Within DFT-PBEsol, Pb4SSe2Te in P4mm is found to have a hole mass (harmonic mean over directions) of 0.176 m_e.
Within DFT-PBEsol, Rb2CaMgF6 in Fm-3m (remark: doubtful) is found to have a hole mass (harmonic mean over directions) of 3.172 m_e.